Calculated properties

Task: estimate the r²SCAN + spin-orbit coupling result for CaCoN (P42/mmc).
Answer: orbital moments (spins along c, Co) 0.066 μB and orbital moments (spins along a, Co) 0.043 μB